Calculated properties

Compound, Space group, Theory, Result
TaVO₅, "P4/n, no. 85", r²SCAN, heat capacity at constant volume (50 K) 21.7 J/(mol K); heat capacity at constant volume (100 K) 55.3 J/(mol K); heat capacity at constant volume (200 K) 102.2 J/(mol K); heat capacity at constant volume (298 K) 127.4 J/(mol K); heat capacity at constant volume (600 K) 158.2 J/(mol K); heat capacity at constant volume (1000 K) 168.0 J/(mol K)
dicesium uranyl tetrabromide (Cs₂UO₂Br₄), "P2₁/c, no. 14", r²SCAN+rVV10, heat capacity at constant volume (50 K) 121.5 J/(mol K); heat capacity at constant volume (100 K) 169.2 J/(mol K); heat capacity at constant volume (200 K) 197.1 J/(mol K); heat capacity at constant volume (298 K) 207.0 J/(mol K); heat capacity at constant volume (600 K) 217.8 J/(mol K); heat capacity at constant volume (1000 K) 222.3 J/(mol K)
La₅Pt₃, "P6₃/mcm, no. 193", r²SCAN, E_above_hull 33 meV/atom; atomisation energy per atom 5.56 eV atom⁻¹; DOS at EF 0.87 per eV per atom; bare linear specific-heat coefficient γb 16.40 mJ/(mol K²); calculated density 9.49 g/cm^3; spin-orbit-corrected formation energy per atom -0.955 eV atom⁻¹
Zn8Si, I4/mmm, r²SCAN, E_above_hull 114 meV/atom; atomisation energy per atom 1.71 eV atom⁻¹; DOS at EF 0.28 per eV per atom; bare linear specific-heat coefficient γb 5.94 mJ/(mol K²); calculated density 7.03 g/cm^3
La₈Co₃Pt, "P1, no. 1", r²SCAN, E_above_hull 88 meV/atom; atomisation energy per atom 4.46 eV atom⁻¹; DOS at EF 0.74 per eV per atom; bare linear specific-heat coefficient γb 20.9 mJ/(mol K²); calculated density 7.20 g/cm^3; spin-orbit-corrected formation energy per atom -0.186 eV atom⁻¹
TmCoGe, Pnma, r²SCAN, E_above_hull 0.0 meV/atom; DOS at EF 0.38 per eV per atom; bare linear specific-heat coefficient γb 2.67 mJ/(mol K²); calculated density 9.79 g/cm^3; net magnetisation without the 4f contribution 0.00 μB per formula unit
LuPd2Sn, Fm-3m, r²SCAN, vib. entropy (50 K) 35.2 J/(mol K); vib. entropy (100 K) 84.4 J/(mol K); vib. entropy (200 K) 147.2 J/(mol K); vib. entropy (298 K) 186.0 J/(mol K); vib. entropy (600 K) 254.8 J/(mol K); vib. entropy (1000 K) 305.6 J/(mol K)
TiTaV₂Ge₂, "P4mm, no. 99", PBEsol+DMFT, γel 7.956 mJ/(mol K²)
Ti₂Pt₈Si, "Immm, no. 71", r²SCAN, E_above_hull 97 meV/atom; atomisation energy per atom 6.22 eV atom⁻¹; DOS at EF 0.23 per eV per atom; bare linear specific-heat coefficient γb 6.1 mJ/(mol K²); calculated density 16.66 g/cm^3; spin-orbit-corrected formation energy per atom -0.779 eV atom⁻¹
La₆Mg₂ON, "Fm3̄m, no. 225", r²SCAN+rVV10, E_above_hull 0.0 meV/atom; atomisation energy per atom 4.71 eV atom⁻¹; DOS at EF 0.78 per eV per atom; bare linear specific-heat coefficient γb 18.3 mJ/(mol K²); calculated density 5.61 g/cm^3
CaRu₂Al₃, "P4/mmm, no. 123", PBEsol+DMFT, γel 6.864 mJ/(mol K²)
ZnCo2SbO6, P1, r²SCAN+U, heat capacity at constant volume (50 K) 24 J/(mol K); heat capacity at constant volume (100 K) 74 J/(mol K); heat capacity at constant volume (200 K) 151 J/(mol K); heat capacity at constant volume (298 K) 192 J/(mol K); heat capacity at constant volume (600 K) 232 J/(mol K); heat capacity at constant volume (1000 K) 243 J/(mol K)